Computed values

DFT (r2SCAN) gives SrCaFe2O5 (space group P4/mmm) a calculated density of 4.85 g/cm^3, a signed distance to the hull of all other phases (positive above) of 2 meV per atom and an E_coh of 5.45 eV per atom.

DFT (PBE) gives triclinic Zr₃La₄O₁₂ (space group P-1) a calculated density of 5.89 g/cm^3, a signed distance to the hull of all other phases (positive above) of 31 meV per atom and an E_coh of 7.30 eV per atom.

r²SCAN+rVV10 predicts that RbGeI3 (space group P212121) has a calculated density of 4.69 g/cm^3, a signed distance to the hull of all other phases (positive above) of -16 meV per atom and an E_coh of 2.74 eV per atom.

DFT (r2SCAN) gives monoclinic Cr₂FeSe₄ (space group C2/m) a calculated density of 5.81 g/cm^3, a signed distance to the hull of all other phases (positive above) of 23 meV per atom and an E_coh of 3.80 eV per atom. In the lab, it shows a density of 5.71 g/cm³ (monoclinic, NiAs-related, X-ray).